Simulation summary

chalcopyrite-type LiPN2 was studied in HSE06 hybrid DFT, where its volume of the conventional unit cell equals 147.7 Å³ and its number of atoms in the cell equals 16.
Ag16CdGa8Al7Te32 [I-4, No. 82] was studied in r2SCAN+rVV10, where its cell volume (128 atoms) equals 3892 Å³.